* Pb3 Si5 (Pmm2): PET-OMat-S (machine-learned potential) unit cell volume (8 atoms) 220.2 Å³, volume per atom 27.53 Å³
* CaMgIn4 (P4/mmm): r²SCAN unit cell volume 297.1 Å³, number of formula units Z 2